First-principles data

- triclinic F2Fe2O12P3Sr2 in P-1, triclinic: HSE06 hybrid DFT calculated band gap 0.73 eV
- tetragonal Cl4I2K2W in I4/mmm, tetragonal: DFT (PBEsol) calculated band gap 0.00 eV
- W(110) on Ti-ended CaTiO3(010) (orthorhombic perovskite structure): r2SCAN+rVV10 spacing 1.57 Å
- rhombohedral Ba3Gd4O9 in R3, rhombohedral: r2SCAN meta-GGA magnetic moment 0.00 μB/atom
- tetragonal CoFeNi in I4mm, tetragonal: r2SCAN meta-GGA (remark: elastically unstable) elastic constant (C11) 401 GPa, elastic constant (C12) 71.8 GPa, elastic constant (C13) 147 GPa, elastic constant (C33) 304 GPa, elastic constant (C44) 75.1 GPa, elastic constant (C66) -14.8 GPa
- rhombohedral Al2N5Sc2Y in R3m, rhombohedral: HSE06 hybrid DFT calculated band gap 1.17 eV
- tetragonal Ba2Cr2LaO8Ta in P4/mmm, tetragonal: r2SCAN+SOC magnetic anisotropy constant 0.41 MJ/m³, magnetic anisotropy energy 0.24 meV per magnetic atom
- Hf2AsP in P63/mmc: r2SCAN meta-GGA absorption of a small sphere in water (400 to 700 nm) 16 μm²/μm³, absorption of a small sphere in water (700 to 1350 nm) 5.2 μm²/μm³